Calculated properties

Compound & Symmetry & System & Functional & Result \\
\hline
o-HfO$_2$ & No. 29 & defect pair of F on the O site and Sc on the Hf site ($\mathrm{F_{O}}$–$\mathrm{Sc_{Hf}}$) & DFT-r2SCAN & lowest energy found relative to the nearest pair (charge 0, 3.26 Å apart) 0.34 eV; lowest energy found relative to the nearest pair (charge 0, 3.52 Å apart) 0.32 eV; lowest energy found relative to the nearest pair (charge 0, 4.02 Å apart) 0.34 eV; lowest energy found relative to the nearest pair (charge 0, 4.34 Å apart) 0.32 eV; lowest energy found relative to the nearest pair (charge 0, 4.46 Å apart) 0.32 eV; lowest energy found relative to the nearest pair (charge 0, 4.75 Å apart) 0.35 eV \\
2H-MoS2 & P63/mmc & vacancy of S next to a vacancy of S & DFT-r2SCAN & lowest energy found relative to the nearest pair (charge 0, 4.44 Å apart) 0.13 eV; lowest energy found relative to the nearest pair (charge 0, 4.77 Å apart) 0.08 eV \\